{"compound": "monoclinic NH4WCl6", "space_group": "C2/c", "method": "r2SCAN+U+rVV10", "magnetic moment [μB per formula unit]": 0.00}
{"compound": "cubic VCu3", "space_group": "Pm-3m", "method": "LDA (VWN)", "remark": "another spin order may be lower", "magnetic moment [μB per formula unit]": 2.85}
{"compound": "CoMnO3", "space_group": "R-3", "method": "hybrid DFT (HSE06)", "net magnetic moment [μB/formula unit]": 0.00}
{"compound": "rhombohedral ScC3Bi4", "space_group": "R3m", "method": "r2SCAN+rVV10", "net magnetic moment [μB/formula unit]": 0.00}
{"compound": "cubic Mg7V", "space_group": "Fm-3m", "method": "DFT-PBE", "remark": "not the ground state", "magnetic moment per formula unit [μB]": 2.6}
{"compound": "cubic Ba2RuTaO6", "space_group": "Fm-3m", "method": "optB88-vdW", "magnetic moment [μB per formula unit]": 1.00}
{"compound": "tetragonal Ni2PtCo", "space_group": "P4/mmm", "method": "DFT-PBEsol", "total spin moment [μB per formula unit]": 3.66}
{"compound": "cubic Ba2TiGeO6", "space_group": "Fm-3m", "method": "DFT (r2SCAN)", "net moment per formula unit [μB]": 0.00}
{"compound": "Sc2GaB2", "space_group": "C2/m", "method": "DFT (r2SCAN)", "total magnetic moment per formula unit [μB]": 0.00}
{"compound": "ErRh3C", "space_group": "Pm-3m", "method": "revPBE+U", "remark": "other calculations of this phase find no net moment", "magnetic moment [μB/formula unit]": 3.01}
{"compound": "NiFeF6", "space_group": "P21/c", "method": "r2SCAN+U", "total spin moment [μB/formula unit]": 0.00}
{"compound": "B19 TiAu", "space_group": "Pmma", "method": "LDA (VWN)", "net magnetic moment [μB/formula unit]": 0.44}
{"compound": "Cs2AlH2(BH4)", "space_group": "Cmcm", "method": "DFT (r2SCAN)", "total magnetic moment [μB/formula unit]": 0.00}
{"compound": "monoclinic VTeSe", "space_group": "P2/m", "method": "DFT (LDA)", "remark": "another spin order may be lower", "net magnetic moment per formula unit [μB]": 0.60}
{"compound": "rhombohedral GdOF", "method": "DFT (LDA)", "remark": "other calculations of this phase find no net moment", "magnetic moment [μB/formula unit]": 7.00}
{"compound": "BaHgTe2", "space_group": "I4/mcm", "method": "hybrid DFT (HSE06)", "net magnetic moment per formula unit [μB]": 0.00}
{"compound": "LiBiS2", "space_group": "Cmcm", "method": "HSEsol", "magnetic moment [μB per formula unit]": 0.00}
{"compound": "tetragonal Hf3Fe", "space_group": "P4/mmm", "method": "DFT (r2SCAN)", "remark": "another spin order may be lower", "net magnetic moment [μB per formula unit]": 0.60}
{"compound": "tetragonal HgZnSn2Sb4", "space_group": "I-4", "method": "r2SCAN+rVV10", "net magnetic moment per formula unit [μB]": 0.00}
{"compound": "tetragonal DyAgTe2", "space_group": "P-421m", "method": "DFT (r2SCAN)", "remark": "4f moments left out", "magnetic moment [μB/formula unit]": 0.00}
{"compound": "MgHg4Se5", "space_group": "I-4", "method": "r2SCAN+rVV10", "total spin moment [μB per formula unit]": 0.00}
{"compound": "orthorhombic Pd3Te2", "space_group": "Cmcm", "method": "DFT (r2SCAN)", "net magnetic moment [μB per formula unit]": 0.00}
{"compound": "orthorhombic MnTi2O6", "space_group": "Pnnm", "method": "DFT (r2SCAN)", "magnetic moment [μB per formula unit]": 0.00}
{"compound": "trigonal Mg4O3F2", "space_group": "P-3m1", "method": "vdW-DF3-opt2", "net moment [μB per formula unit]": 0.00}